Simulation summary

- Sc3Ga3Al2N8 [P-4], neutral point defect V_N (next to 1 Al, 2 Ga and 1 Sc), simulation box of 32 atoms: GGA-PBEsol (remark: doubtful: the moment doesn't fit the electron count, so bands are partly filled on this k-mesh) net spin moment of the cell 0.502 μB, largest spin moment on one atom 0.054 μB